{"formula": "CuAl3", "sg": "R-3m", "xc": "GGA-PBEsol", "volume of the unit cell (hexagonal axes) [Å³]": 354.1, "number of formula units Z": 6, "volume per atom [Å³]": 14.76}